DFT results

Q: What does r²SCAN with HSE06 band edges give for c-BN (001) contacted by ErPt2 (remark: this method failed its lab check; 4f levels left out)?
A: The electron injection barrier is 4.11 eV and the hole injection barrier is 1.68 eV.

Task: estimate the r²SCAN with HSE06 band edges result for c-BN (110) contacted by La3In (remark: this method failed its lab check).
Answer: electron injection barrier 2.76 eV and hole injection barrier 3.02 eV

Q: What does r²SCAN with HSE06 band edges give for ZnO (0001) contacted by Na (remark: this method failed its lab check)?
A: The electron injection barrier is -0.71 eV and the hole injection barrier is 3.20 eV.

Q: What does r²SCAN+rVV10 with HSE06 band edges give for tetragonal Dy2O2Te (101) covered by cubic TiN (100) (remark: this method failed a lab check: a barrier's change between two metals on one substrate; 4f levels left out)?
A: The electron injection barrier is 0.466 eV and the hole injection barrier is 1.20 eV.